{"compound": "lithium strontium nitride (LiSrN)", "space_group": "P4/nmm, tetragonal", "method": "r2SCAN+rVV10", "total (electronic + ionic) dielectric constant": 32}
{"compound": "silver lead bromide (Ag₂PbBr₄)", "space_group": "I4/mmm, tetragonal", "system": "compare: mixture", "method": "DFT-LDA", "DFT-LDA atomic volume [A^3/atom]": 26.28, "LDA formation energy [eV atom⁻¹]": -0.457}
{"compound": "Li-Ir-Pd compound Li₂IrPd", "space_group": "Pnma, orthorhombic", "method": "a learned potential, on a structure that the potential relaxed and DFT didn't", "mean atomic volume of the structure optimised with a machine-learned potential and not with DFT [A^3/atom]": 13.21, "ΔE_f with both energy and relaxation from an ML potential instead of DFT [eV atom⁻¹]": -0.242, "MLIP energy above competing phases (MLIP-relaxed structure, no DFT relaxation) [meV atom⁻¹]": 54}
{"compound": "Ti-Nb-In compound TiNbIn₂", "space_group": "P4/mmm, tetragonal", "method": "r2SCAN meta-GGA", "shear modulus G [GPa]": 60, "E-modulus [GPa]": 156}
{"compound": "BaSi₃P₄S", "space_group": "I2₁2₁2₁, orthorhombic", "method": "HSE06 hybrid DFT", "calculated bandgap energy [eV]": 0.8}
{"compound": "Cd₃STe₂", "space_group": "I-4m2, tetragonal", "method": "DFT-LDA", "calculated bandgap energy [eV]": 0.3}
{"compound": "Ti2WO6", "space_group": "P42/mnm", "method": "r2SCAN meta-GGA", "volumetric mass density [g cm⁻³]": 6.48, "E_hull (compound itself excluded from the hull) [meV atom⁻¹]": 61, "atomisation energy per atom [eV atom⁻¹]": 6.68}
{"compound": "hafnium copper gallium antimonide (Hf₂CuGaSb₂)", "space_group": "P-4m2, tetragonal", "method": "r2SCAN+rVV10", "solar-weighted absorptance of a planar surface [%]": 40, "plasmonic figure of merit −ε′/ε″ at 1064 nm": 0.47, "optical reflectivity at a wavelength of 1064 nm [%]": 69, "daylight transmittance at a film thickness of 10 nm [%]": 28, "reflectance difference between polarizations at 1064 nm [points]": 5}
{"compound": "lithium strontium aluminum hydride (LiSrAlH₆)", "space_group": "F-43m, cubic", "method": "r2SCAN, for one domain at 0 K", "magnitude of the longitudinal piezoelectric coefficient d_33 along c [pC/N]": 0.0}
{"compound": "TiSnSi2Ge4", "space_group": "P2221", "system": "2 + 2 superlattice", "method": "DFT (PBE)", "cell volume per atom [A^3/atom]": 25}
{"compound": "RbYS2", "space_group": "R-3m", "system": "(11-20) surface, 6.1 Å film", "method": "DFT (PBEsol)", "E_vac − E_VBM [eV]": 4.0}
{"compound": "manganese iridium arsenide (MnIrAs)", "space_group": "Pnma, orthorhombic", "system": "double counting: fixed, kelvin: 600", "method": "PBEsol+DMFT at 600 K with a fixed double counting, paramagnetic", "energy gap from paramagnetic DMFT [eV]": 0.0, "maximum persistent local magnetic moment along one axis in the paramagnetic state (DMFT) [μ_B]": 3.7, "largest equal-time local moment along one axis in DMFT [μ_B]": 3.78}
{"compound": "rubidium molybdenum bromide (Rb₂MoBr₆)", "space_group": "P4/mnc, tetragonal", "method": "r2SCAN+U+rVV10", "calculated minimum direct band gap [eV]": 0.94}
{"compound": "Sr-In compound SrIn₄", "space_group": "I4/mmm, tetragonal", "method": "r2SCAN meta-GGA", "volumetric mass density [g cm⁻³]": 6.212, "⟨d_NN⟩ [angstrom]": 3.043, "unit-cell edge length a [angstrom]": 4.910, "c lattice constant [angstrom]": 12.13, "mean distance between the In site and its first-shell neighbors [angstrom]": 2.934}
{"compound": "sodium lithium beryllium fluoride (NaLiBeF₄)", "space_group": "R-3, rhombohedral", "method": "r2SCAN meta-GGA", "cell volume per atom [A^3/atom]": 12}
{"compound": "BeTe", "space_group": "R3m", "method": "r2SCAN meta-GGA", "magnetic moment [μ_B/atom]": 0.0}
{"compound": "GeBi₂S₂Te₂", "space_group": "R3m, rhombohedral", "system": "2D form, 1 layer", "method": "rVV10", "cleavage energy E_cl [J/m²]": 0.4}
{"compound": "2H-AlN", "system": "+2% biaxial strain in the (0001) plane, other dimensions held", "observed": "unstrained AlN (wurtzite, P63mc): band gap 6.2 eV (298 K)", "method": "HSE06@PBE", "calculated smallest direct gap [eV]": 5.040}
{"compound": "Ti4TaSi3", "space_group": "I4/mcm", "method": "r2SCAN meta-GGA", "volumetric mass density [g cm⁻³]": 6.12, "E_hull (compound itself excluded from the hull) [meV atom⁻¹]": 37, "atomisation energy per atom [eV atom⁻¹]": 5.83, "density of states at the Fermi energy [per eV per atom]": 0.71}
{"compound": "TiRhAs", "space_group": "Pnma", "method": "r2SCAN+rVV10", "volumetric mass density [g cm⁻³]": 8.43, "atomisation energy per atom [eV atom⁻¹]": 5.58, "density of states at the Fermi energy [per eV per atom]": 0.14}
{"compound": "Na-Ra-Au compound NaRaAu", "space_group": "Cmcm, orthorhombic", "method": "r2SCAN meta-GGA", "magnetic moment [μ_B/atom]": 0.0}
{"compound": "MgAl₂GeSb₄", "space_group": "I-4, tetragonal", "method": "r2SCAN+rVV10 with independent particles and HSE06's gap", "electronic contribution to the relative permittivity at the independent-particle level": 11.94, "polarization-dependent absorption edge shift [eV]": 0.09, "α at λ = 589 nm [per μm]": 16.86}
{"compound": "Hg₆(PF₆)Te₄F₃", "space_group": "P1, triclinic", "method": "r2SCAN with independent particles and HSE06's gap", "electronic contribution to the relative permittivity at the independent-particle level": 3.98, "Abbe number": 12.6, "polarization-dependent absorption edge shift [eV]": 0.36, "α at λ = 589 nm [per μm]": 0.00}
{"compound": "AlB2-type TaB₂", "method": "DFT (PBEsol)", "remark": "doubtful", "DOS within ~0.4 eV of E_F [states/eV per atom]": 0.307}